Simulation summary

Ni6In5Sn [R32]; DFT-r2SCAN; conventional cell volume (hexagonal axes) 621.3 Å³; number of atoms in the cell 36; volume per atom 17.26 Å³
Ni2SnRuO6 [Pmn21]; r2SCAN+U+rVV10; conventional cell volume (60 atoms) 625.2 Å³
MoP [P-6m2]; DFT (LDA); conventional cell volume (2 atoms) 27.84 Å³; volume per atom 13.92 Å³
HfSi2O6 [C2]; PET-OMAD-S (machine-learned potential); conventional cell volume 279.5 Å³; number of atoms in the cell 18; volume per atom 15.53 Å³
W2Mo2Al3Pt [Cmm2]; PET-OMat-S (machine-learned potential); conventional cell volume 247.3 Å³; number of formula units Z 2
MgHg8Zn7O16 [R-3m]; r2SCANh; conventional cell volume (hexagonal axes) 1284 Å³; number of formula units Z 3
CuAl2-type CrSb2 [I4/mcm]; MACE-MPA-0 (machine-learned potential); conventional cell volume (12 atoms) 251.4 Å³
ZrPtGa [P-62m]; PET-OMAD-S (machine-learned potential); conventional cell volume 155.1 Å³; number of formula units Z 3
rock-salt BaO [Fm-3m]; r2SCANh; conventional cell volume (8 atoms) 169.5 Å³
CuGa2Te4 [Aem2]; DFT-r2SCAN; conventional cell volume 822.7 Å³; number of formula units Z 4
Ir7Ga [Fm-3m]; DFT-r2SCAN; conventional cell volume 453.8 Å³; number of formula units Z 4
Li2PdH2 [I4/mmm]; DFT-HSE06; conventional cell volume 98.20 Å³; number of formula units Z 2; volume per atom 9.820 Å³
Ge2STe [Cm]; DFT-PBE; conventional cell volume (16 atoms) 401.8 Å³
face-centered cubic W; PET-OMAD-S (machine-learned potential); conventional cell volume 63.92 Å³; number of atoms in the cell 4
CsNO2 [Cm]; DFT-HSE06; conventional cell volume (Z = 2) 202.8 Å³; volume per atom 25.35 Å³
InAlPBi [Pm]; DFT (LDA); conventional cell volume 220.8 Å³; number of formula units Z 2; volume per atom 27.60 Å³